Calculated properties

| Crystal | Space group | Functional | Result |
|---|---|---|---|
| PbSrTi₂O₆ | #121 | MACE-MPA-0 (machine-learned potential) | unit cell volume (Z = 2) 248.3 Å³ |
| Y4LaAl5 | P4/mmm | r2SCAN+rVV10 | volume of the unit cell (Z = 1) 240.0 Å³ |
| CaPdP | Pmc21 | r2SCAN | conventional cell volume 237.7 Å³; number of formula units Z 4 |
| Sn₅S₈Se₂ | #156 | LDA | volume of the conventional unit cell 335.9 Å³; number of atoms in the cell 15; volume per atom 22.39 Å³ |
| TiTaNi₂Si₂ | #38 | TM | cell volume V 160.5 Å³; number of formula units Z 2 |
| NbW₂MoSi₈ | #65 | PET-OMat-S (machine-learned potential) | conventional cell volume 334.0 Å³; number of atoms in the cell 24 |
| Y₂MnO₂Se₂ | #115 | r2SCAN | conventional cell volume (7 atoms) 133.1 Å³ |
| vysotskite (PdS) | P42/m | r2SCAN | cell volume (Z = 8) 278.0 Å³; volume per atom 17.37 Å³ |
| CO₂ | #5 | PW91 | unit-cell volume (24 atoms) 224.4 Å³ |
| LaIrSi3 | I4mm | PET-OMat-S (machine-learned potential) | cell volume (Z = 2) 182.8 Å³ |
| HfAg | #129 | r2SCAN | volume of the unit cell (Z = 2) 77.12 Å³ |
| SrB₂F₈ | #164 | LDA | unit cell volume 125.4 Å³; number of atoms in the cell 11 |
| K₂TlInO₂Se₂ | #25 | PBEsol | unit cell volume (Z = 2) 420.8 Å³ |
| CaGe₂B₂O₈ | #62 | r2SCAN | unit cell volume 580.8 Å³; number of formula units Z 4; volume per atom 11.17 Å³ |
| Magnéli phase V₄O₇ | - | BLYP | cell volume V 231.2 Å³; number of formula units Z 2; volume per atom 10.51 Å³ |
| NiAs-type MgSe | P63/mmc | PBEsol | unit cell volume (Z = 2) 81.00 Å³ |